According to PBE+U, Mn4Ag3O8 (Pmmn) has a conventional cell volume of 410.1 Å³ and a number of formula units Z of 2.